compound	space group	method	remark	result
ZnZrS2Cl2	P-3m1	r²SCAN+D4	or more	electron mass in the heaviest direction 50 mₑ; hole mass in the heaviest direction 50 mₑ
SrMn2H6	Fd-3m, no. 227	DFT-r2SCAN	-	largest atomic moment 2.34 μB; magnetisation 0.81 T; size of the spin polarisation at Fermi level 16 %; lead of parallel spins over the best other order 90 meV per magnetic atom